Computed values

crystal, symmetry, system, theory, result
2-manganese tetraphosphide, -, -, HSE06+D3, total magnetic moment per atom 0.0 μB/atom
Ag2ZnSnS4, Pmn21, -, r²SCAN+rVV10, "aa component of the lattice thermal conductivity tensor at 300 K (BTE with r2SCAN force constants) 1.87 W/m-K; b-axis κl at T = 300 K obtained by solving the BTE with the r²SCAN functional 0.88 W/m-K; c-axis lattice thermal conductivity at 300 K from the Boltzmann transport equation with r2SCAN 1.13 W/m-K; cutoff MFP giving half of the total lattice thermal conductivity at 300 K by the BTE with the r2SCAN meta-GGA 14.9 nm; isotope-pure κph at T = 300 K, averaged over directions (BTE, r2SCAN) 1.31 W/m-K; four-phonon contribution to the total scattering rate of heat-carrying phonons at 300 K (dispersion-corrected r2SCAN) 31 %"
Cu2Nb4O11, #15, -, r²SCAN+U, total magnetic moment per atom 0.0 μB/atom
C6H4N3NaO3S, #14, -, r²SCAN+rVV10, layer exfoliation energy 11.7 meV/Å²; exfoliation energy 8 meV per atom; ionisation energy I of the free-standing layer 6.34 eV; electron affinity EEA of the free-standing monolayer 2.63 eV
chalcopyrite silver indium sulfide, #122, "scandium incorporated on the silver sublattice, site fraction 1/8", r²SCAN, cell length a 5.921 Å; lattice parameter c 11.44 Å; ⟨d⟩ from the doped site to its 4 NNs 2.486 Å; lattice volume change on a per-atom basis 1.829 %
ZnMnF4, Pnc2, -, r²SCAN+U and HSE06, highest polar longitudinal optical phonon frequency 513 1/cm
Sc4HfN4, I4/m, -, r²SCAN, DOS(EF) (with SOC) 0.26 per eV per atom; atomization energy per atom with SOC 6.48 eV atom⁻¹
Ca2Ru3O8, #12, -, r²SCAN, frequency of the highest phonon mode 664 1/cm; maximum ωLO(Γ) 664 1/cm; mean phonon frequency 358 1/cm; equivalent Debye temperature for the first phonon frequency moment 688 K; largest gap in the phonon spectrum 0 1/cm; phonon zero-point energy EZP 66.7 meV per atom
ScGaO3, #148, T = 300 K, r²SCAN, heat-carrier mean free path (median) 54 nm; v_median of heat-carrying phonons 4.3 km s⁻¹; median lifetime of heat-carrying phonons 10 ps
ZnBeS2, #31, -, r²SCAN, E above hull 25 meV per atom; cohesive energy Ec 3.87 eV atom⁻¹; density ρ 3.41 g/cm³
C10H6Cl2N2O2, #14, -, r²SCAN+rVV10, mean Bader effective charge QB of C 0.45 e; mean Bader effective charge QB of H 0.13 e; mean Bader effective charge QB of O -1.14 e; mean Bader effective charge QB of N -1.25 e; mean Bader effective charge QB of Cl -0.27 e
Y2Pd4Au3, #12, -, r²SCAN, unscreened Drude plasma frequency ħω_p 4.33 eV; smallest eigenvalue of the unscreened plasma frequency tensor 3.31 eV; first (lowest) plasmon energy 10.61 eV; absorptance averaged over the solar spectrum in the opaque limit 43 %; visible light transmittance of a 10 nm film 30 %; hyperbolic bandwidth 0.00 eV